According to DFT (r2SCAN), GaInZnTe$_{4}$ (#82) has a rigidity modulus of 19 GPa and a Young's modulus E of 47 GPa. According to DFT (r2SCAN), LuCa$_{2}$SbO$_{6}$ (#148) has a rigidity modulus of 81.0 GPa, a Young's modulus E of 206 GPa, a Poisson's coefficient ν of 0.27, a volumetric mass density of 6.02 g/cm3, a bulk modulus of elasticity of 147 GPa and an A^U of 0.25. At the DFT (PBEsol) level, CoFe$_{3}$Si$_{4}$ (#143) shows a rigidity modulus of 141 GPa and a Young's modulus E of 352 GPa. According to DFT (r2SCAN), Co$_{2}$FeB (#63) has a rigidity modulus of 125 GPa and a Young's modulus E of 316 GPa. At the DFT (r2SCAN) level, InMgGe (#189) shows a rigidity modulus of 18.4 GPa, a Young's modulus E of 49.7 GPa, a Poisson's coefficient ν of 0.35, a volumetric mass density of 5.41 g/cm3, a bulk modulus of elasticity of 54.6 GPa and an A^U of 0.27. At the DFT (r2SCAN) level, Zr4In3 (P6/mmm) shows a rigidity modulus of 75.7 GPa, a Young's modulus E of 183 GPa, a Poisson's coefficient ν of 0.21, a volumetric mass density of 7.59 g/cm3, a bulk modulus of elasticity of 105 GPa and an A^U of 0.02. According to DFT (r2SCAN), Zn$_{6}$CuFe (#123) has a rigidity modulus of 46.7 GPa, a Young's modulus E of 124 GPa, a Poisson's coefficient ν of 0.32, a volumetric mass density of 8.09 g/cm3, a bulk modulus of elasticity of 116 GPa and an A^U of 1.2. According to DFT (r2SCAN), Fe$_{2}$Mn$_{2}$Ni$_{2}$Zn$_{2}$Sm$_{4}$Ba$_{4}$O$_{21}$ (#115) has a rigidity modulus of 79 GPa and a Young's modulus E of 202 GPa. According to r²SCAN+U, 2H-cesium nickel fluoride has a rigidity modulus of 11 GPa and a Young's modulus E of 30 GPa. According to DFT (r2SCAN), CaHf(SO4)3 (R3c) has a rigidity modulus of 20.8 GPa, a Young's modulus E of 57.2 GPa, a Poisson's coefficient ν of 0.37, a volumetric mass density of 3.09 g/cm3, a bulk modulus of elasticity of 73.9 GPa and an A^U of 8.5. According to r²SCAN+rVV10, C$_{30}$H$_{24}$Cl$_{6}$N$_{4}$O$_{8}$Zn$_{2}$ (#2) has a rigidity modulus of 5.9 GPa, a Young's modulus E of 15.4 GPa, a Poisson's coefficient ν of 0.31, a volumetric mass density of 1.84 g/cm3, a bulk modulus of elasticity of 12.1 GPa and an A^U of 11. At the DFT (r2SCAN) level, YFe2Si2 (I4/mmm) shows a rigidity modulus of 73 GPa and a Young's modulus E of 183 GPa. At the r²SCAN+U level, Na$_{2}$MnS$_{2}$O$_{8}$ (#15) shows a rigidity modulus of 27.0 GPa, a Young's modulus E of 67.6 GPa, a Poisson's coefficient ν of 0.25, a volumetric mass density of 3.07 g/cm3, a bulk modulus of elasticity of 43.9 GPa and an A^U of 0.43. According to r²SCAN+rVV10, CuMg2GaSe4 (I-42m) has a rigidity modulus of 22 GPa and a Young's modulus E of 58 GPa. At the DFT (r2SCAN) level, SnAg$_{5}$ (#5) shows a rigidity modulus of 20.6 GPa, a Young's modulus E of 57.6 GPa, a Poisson's coefficient ν of 0.40, a volumetric mass density of 9.98 g/cm3, a bulk modulus of elasticity of 93.9 GPa and an A^U of 0.96. At the DFT (r2SCAN) level, ZnAuNiLa$_{2}$ (#11) shows a rigidity modulus of 12.0 GPa, a Young's modulus E of 33.9 GPa, a Poisson's coefficient ν of 0.41, a volumetric mass density of 8.65 g/cm3, a bulk modulus of elasticity of 64.0 GPa and an A^U of 1.8. At the DFT (r2SCAN) level, KBe4P3 (P-43m) shows a rigidity modulus of 24 GPa and a Young's modulus E of 63 GPa. At the DFT (r2SCAN) level, V$_{2}$Al$_{2}$O$_{7}$ (#2) shows a rigidity modulus of 116 GPa and a Young's modulus E of 296 GPa. According to r²SCAN+rVV10, Hg$_{2}$SeS (#156) has a rigidity modulus of 12 GPa and a Young's modulus E of 34 GPa. At the r²SCAN+rVV10 level, TiMnSe$_{4}$ (#12) shows a rigidity modulus of 19.6 GPa, a Young's modulus E of 49.4 GPa, a Poisson's coefficient ν of 0.26, a volumetric mass density of 5.37 g/cm3, a bulk modulus of elasticity of 27.3 GPa and an A^U of 3.3. According to DFT (r2SCAN), Sc$_{7}$SiS$_{5}$ (#63) has a rigidity modulus of 55.9 GPa, a Young's modulus E of 141 GPa, a Poisson's coefficient ν of 0.27, a volumetric mass density of 3.48 g/cm3, a bulk modulus of elasticity of 100 GPa and an A^U of 0.32. According to DFT (r2SCAN), ZnPt$_{5}$Ni$_{4}$ (#123) has a rigidity modulus of 91.6 GPa, a Young's modulus E of 241 GPa, a Poisson's coefficient ν of 0.32, a volumetric mass density of 15.9 g/cm3, a bulk modulus of elasticity of 221 GPa and an A^U of 0.54. According to r²SCAN+U+rVV10, Mo$_{2}$MnO$_{8}$ (#2) has a rigidity modulus of 34.8 GPa, a Young's modulus E of 82.6 GPa, a Poisson's coefficient ν of 0.19, a volumetric mass density of 4.50 g/cm3, a bulk modulus of elasticity of 28.1 GPa and an A^U of 4.8. At the DFT (r2SCAN) level, K2Sn(SeO4)2 (R-3m) shows a rigidity modulus of 23 GPa and a Young's modulus E of 59 GPa.